Calculated properties

Formula  Symmetry  Functional  Remark  Result
AsSe5F  P1  rVV10  -  unit cell volume (Z = 1) 181.0 Å³; volume per atom 25.86 Å³
chromium zirconium tantalum carbide (CrZrTaC3)  Imm2  PBEsol  -  unit cell volume 129.8 Å³; number of formula units Z 2
calcium zirconium tantalum oxide (CaZrTa2O8)  C2  MACE-MPA-0 (machine-learned potential)  -  unit cell volume (24 atoms) 291.0 Å³; volume per atom 12.13 Å³
MgAl7  Fm-3m  r²SCAN  -  unit cell volume 530.6 Å³; number of formula units Z 4
zirconium titanium nitride (ZrTi5N6)  C2/m  PET-OMat-S (machine-learned potential)  -  unit cell volume 241.9 Å³; number of formula units Z 2
CuC2N3  Cmcm  optB86b-vdW  -  unit cell volume 320.9 Å³; number of formula units Z 4
orthorhombic dicobalt silicide  -  PBEsol  -  unit cell volume 123.0 Å³; number of atoms in the cell 12; volume per atom 10.25 Å³
CsCuAu2S2  Cmcm  r2SCAN+rVV10  -  unit cell volume (Z = 4) 633.1 Å³
Eu6ClF13  P21/m  r²SCAN  -  unit cell volume 598.0 Å³; number of atoms in the cell 40; volume per atom 14.95 Å³
molybdenum chromium gallium carbide (MoCr3Ga2C2)  P3m1  r²SCAN  -  unit cell volume 98.32 Å³; number of formula units Z 1
Fe2S3N  Pm  r2SCAN+rVV10  -  unit cell volume (6 atoms) 71.94 Å³
W2Ru6Si3Ge  I4mm  PET-OMat-S (machine-learned potential)  -  unit cell volume 326.1 Å³; number of formula units Z 2
hafnium germanide (Hf3Ge2)  P4/mbm  LDA  -  unit cell volume (10 atoms) 178.0 Å³; volume per atom 17.80 Å³
potassium manganese antimonide (KMnSb)  P4/nmm  PET-OMat-S (machine-learned potential)  -  unit cell volume (Z = 2) 185.4 Å³; volume per atom 30.90 Å³
intermetallic TaNb2V2  Cmcm  HSE06  doubtful: it relaxed to a cell whose proportions differ from the given one's by over 8%  unit cell volume 321.7 Å³; number of atoms in the cell 20
intermetallic RuNiCu  P3m1  MACE-MPA-0 (machine-learned potential)  -  unit cell volume 37.05 Å³; number of formula units Z 1
intermetallic ZrTiV3Ir  R3m  HSE06  -  unit cell volume (hexagonal axes, Z = 3) 279.0 Å³; volume per atom 15.50 Å³
thallium thulium yttrium sulfide (Tl2TmYS4)  P2/m  r2SCAN+rVV10  -  unit cell volume (8 atoms) 202.6 Å³
hafnium titanium carbide (HfTi2C3)  P-3m1  r²SCAN  -  unit cell volume (12 atoms) 156.6 Å³
intermetallic Ta5Pt  Cmmm  PBEsol  -  unit cell volume (12 atoms) 204.7 Å³
Ni3OsIr4  P-4m2  r²SCAN  -  unit cell volume 103.5 Å³; number of atoms in the cell 8
cesium bismuth oxide (CsBiO2)  C2/c  PBE  -  unit cell volume (Z = 4) 420.1 Å³; volume per atom 26.25 Å³
magnesium palladium hydride (Mg2PdH4)  C2/c  r²SCAN  -  unit cell volume (56 atoms) 611.0 Å³
Ba3MgSb2O9  P63/mmc  r2SCAN0  -  unit cell volume 421.8 Å³; number of atoms in the cell 30